amorphous Ta0.7Zn0.3O1.49N0.37 on GaN was studied in r²SCAN with hybrid band edges (remark: a learned potential made the glass; this method failed a lab check: barrier for electrons), where its electron barrier equals 0.963 eV.

Within r2SCAN, Ti5MoCo4 (P4/mmm) (+2.25% biaxial strain in the (001) plane) is found to have a volume of 13.9 Å³/atom.

Within r²SCAN+rVV10, CsTlY2Se4 (P-6m2) is found to have an energy above hull of 1 meV/atom, a cohesive energy of 4.65 eV/atom, a density of 5.71 g/cm³ and a formation energy with spin-orbit coupling of -1.806 eV/atom.

Within PBE0, the V_O–H_i complex in cubic yttrium(III) oxide (remark: the atom fills the vacancy) is found to have a binding energy (positive if they attract) (v_O(+2) + H_i(-1) → v_O–H_i(+1)) of 2.60 eV.

ScCuAg2 (I-4m2) was studied in r2SCAN, where its resistivity times mean free path along worst axis equals 22.1 ×10⁻¹⁶ Ω m².

Within r²SCAN+rVV10, 1L-In2Se3-oct/1L-SnSe2 is found to have a binding energy of 12.4 meV/Å², a spacing of 3.52 Å and an interface dipole of 0.0384 eV.

K4Rh3IrS8 (R-3m) was studied in r2SCAN, where its mean Bader basin volume (K) equals 19.6 Å³, its mean Bader basin volume (Rh) equals 15.1 Å³, its mean Bader basin volume (Ir) equals 16.9 Å³ and its mean Bader basin volume (S) equals 22.4 Å³.

Within r2SCAN, Fe7Ni (Im-3m) is found to have a field gradient Vzz (Ni) of 0.00 ×10²¹ V/m².

ZnGeO3 (Amm2) was studied in r2SCAN (remark: signs depend on the cell's orientation), where its electrons' part of the Pockels coefficient (r33) equals 0.94 pm/V, its electrons' part of the Pockels coefficient (r42) equals -1.03 pm/V, its electrons' part of the Pockels coefficient (r23) equals -0.88 pm/V, its electrons' part of the Pockels coefficient (r51) equals -0.51 pm/V and its electrons' part of the Pockels coefficient (r13) equals -0.43 pm/V.

NiCr3(SO4)6 (R3) was studied in r²SCAN+U, where its magnetisation equals 0.17 T.

Within HSE06, Hf2Zr2CN3 (P3m1) is found to have a calculated band gap of 0.00 eV.

Within r2SCAN, the Mössbauer hyperfine parameters of 193Ir in Y3Ir2PtIn3 (P-62m) is found to have an isomer shift against Ir metal (Ir) of 1.21 mm/s.